DFT results

[DFT (r2SCAN)] CoRu₃ [P6̄m2, #187]: compliances at 0 K (S11 + S12) = 1.64 1/TPa, compliances at 0 K (S13) = -0.49 1/TPa, compliances at 0 K (S33) = 2.19 1/TPa
[DFT (r2SCAN)] TaZn₂ [P6₃/mmc, #194]: compliances at 0 K (S11 + S12) = 3.07 1/TPa, compliances at 0 K (S13) = -0.99 1/TPa, compliances at 0 K (S33) = 3.86 1/TPa